With HSE06 hybrid DFT, we obtain for Ge2C (space group #119) (remark: doubtful) a calculated energy band gap of 0.39 eV.
Calculations on K2BeSnS4 (space group #82) with HSE06 hybrid DFT yield a calculated energy band gap of 3.45 eV.
With r2SCAN meta-GGA, we obtain for Pt9CuAl2 (space group P4/mmm) a calculated energy band gap of 0.00 eV.
Calculations on cubic CsPbCl3 (biaxial ε∥ = +1%, (001) plane) with GW (G₀W₀@LDA) yield a calculated energy band gap of 3.45 eV.
Calculations on NaCl-type SnTe with HSE06 hybrid DFT yield a calculated energy band gap of 0.17 eV. As measured, it has a band gap of 0.3 eV (rock-salt, 0 K, direct).
Calculations on LiSc2BiO6 (space group #146) (R3 ordering, 75% unlike pairs) with PBE0 yield a calculated energy band gap of 4.68 eV.
Calculations on BaCaTiO4 (space group #11) with r2SCAN meta-GGA yield a calculated energy band gap of 4.75 eV.
With HSE06 hybrid DFT, we obtain for GaBi (space group #69) a calculated energy band gap of 0.00 eV.
Calculations on Y3PdGa12 (space group #123) with r2SCAN meta-GGA yield a calculated energy band gap of 0.00 eV.
Calculations on Pb3SnTe4 (space group #12) (+1% biaxial strain in (001), no Poisson relaxation) with TASK yield a calculated energy band gap of 1.37 eV.
With r2SCAN meta-GGA, we obtain for Zr2V2FeCo (space group Amm2) a calculated energy band gap of 0.00 eV.
With HSE06+D3, we obtain for TaW4TcS12 (space group #59) a calculated energy band gap of 1.07 eV.
With r2SCAN0, we obtain for GeSb2S2Te2 (space group #160) a calculated energy band gap of 0.44 eV.
With DFT-LDA, we obtain for SnSbO4 (space group #119) a calculated energy band gap of 0.00 eV.
Calculations on a Sc2RuGeSi(0 1 0) slab (space group #12) (8.1 Å thick film) with HISS yield a calculated energy band gap of 0.00 eV.
Calculations on Sr4SnTe5 (space group #139) ([001] axis strained uniaxially by -0.75%) with HSE06 hybrid DFT yield a calculated energy band gap of 1.22 eV.
Calculations on Nb3VO10 (space group #1) (biaxial ε∥ = +1.6%, (001) plane) with HSE06 hybrid DFT yield a calculated energy band gap of 3.41 eV.
Calculations on PS5Cl (space group #1) with HSE06 hybrid DFT yield a calculated energy band gap of 3.32 eV.
With HSE06 hybrid DFT, we obtain for a configurationally random alloy of (YxSc1−x)2O3 (x = 0.75) (space group #206) a calculated energy band gap of 5.69 eV.
With sX-LDA, we obtain for GaAl4PSb4 (space group R3m) a calculated energy band gap of 0.37 eV.
With DD-r2SCANH with spin-orbit coupling, we obtain for baddeleyite-type TaON a calculated energy band gap of 3.23 eV. Experimentally, it has a band gap of 2.5 eV (approximate value).
With r2SCAN meta-GGA, we obtain for Mo2CuP (space group C2/m) a calculated energy band gap of 0.00 eV.
With HSE06 hybrid DFT, we obtain for RuGaGe (space group #216) a calculated energy band gap of 0.00 eV.
With HSE06 hybrid DFT, we obtain for LiTl2MnBr5 (space group #36) a calculated energy band gap of 3.32 eV.
With r2SCAN meta-GGA, we obtain for Ho3CrC3 (space group #63) (remark: 4f levels left out) a calculated energy band gap of 0.00 eV.
Calculations on ZnSn3O4 (space group #99) with GW (G₀W₀@r2SCAN) yield a calculated energy band gap of 1.05 eV.
Calculations on C12H7N3OS (space group #9) with HSE06 hybrid DFT yield a calculated energy band gap of 3.89 eV.
Calculations on Rb4US5 (space group #79) with r2SCAN+rVV10 yield a calculated energy band gap of 1.15 eV.
With r2SCAN meta-GGA, we obtain for Li2Pd3P (space group #166) a calculated energy band gap of 0.00 eV.
Calculations on Ba5In4Te4Se7 (space group #44) with HSE06 hybrid DFT yield a calculated energy band gap of 1.83 eV.
With TPSSh, we obtain for Mg4Cd2TeSe5 (space group #1) a calculated energy band gap of 2.57 eV.
With r2SCAN meta-GGA, we obtain for ZnSbF7 (space group #74) a calculated energy band gap of 4.05 eV.